DFT results

1. PtPd₄Sc₅ (P4/mmm, No. 123): r2SCAN meta-GGA energy above the convex hull 8 meV per atom, cohesive energy 5.21 eV per atom, density of states at the Fermi energy 0.58 per eV per atom, band-structure Sommerfeld coefficient γ_band 13.8 mJ/(mol K²), density ρ 7.87 g cm⁻³, spin-orbit-corrected formation energy per atom -0.984 eV per atom
2. Ir₅Ni₅La₂ (Pmmm, No. 47): r2SCAN meta-GGA energy above the convex hull 1 meV per atom, cohesive energy 5.99 eV per atom, density of states at the Fermi energy 0.80 per eV per atom, band-structure Sommerfeld coefficient γ_band 22.8 mJ/(mol K²), density ρ 13.42 g cm⁻³, spin-orbit-corrected formation energy per atom -0.436 eV per atom
3. In₂BiSbTe₄ (P2/m, No. 10): r²SCAN+rVV10 energy above the convex hull 84 meV per atom, cohesive energy 2.82 eV per atom, density of states at the Fermi energy 0.04 per eV per atom, band-structure Sommerfeld coefficient γ_band 0.64 mJ/(mol K²), density ρ 6.93 g cm⁻³, spin-orbit-corrected formation energy per atom -0.230 eV per atom
4. Pt₃Fe₅Mn₂ (P2/m, No. 10), in the Mn₂Fe₅Ni₃ lattice: PBEsol+DMFT electronic specific-heat coefficient γ 59.55 mJ/(mol K²)
5. ZnRhBa₂ (P2₁/m, No. 11): r2SCAN meta-GGA energy above the convex hull 55 meV per atom, cohesive energy 3.04 eV per atom, density of states at the Fermi energy 0.51 per eV per atom, band-structure Sommerfeld coefficient γ_band 4.84 mJ/(mol K²), density ρ 5.56 g cm⁻³
6. MgNiCuZn (F-43m): r2SCAN meta-GGA energy above the convex hull 86 meV per atom, cohesive energy 3.05 eV per atom, density of states at the Fermi energy 0.39 per eV per atom, band-structure Sommerfeld coefficient γ_band 3.68 mJ/(mol K²), density ρ 6.79 g cm⁻³
7. VCr2Si6 (C222): r2SCAN meta-GGA energy above the convex hull 25 meV per atom, cohesive energy 4.71 eV per atom, density of states at the Fermi energy 0.25 per eV per atom, band-structure Sommerfeld coefficient γ_band 5.22 mJ/(mol K²), density ρ 5.01 g cm⁻³
8. Pt₂TiSi₆ (P3̄m1, No. 164): PBEsol+DMFT electronic specific-heat coefficient γ 9.576 mJ/(mol K²)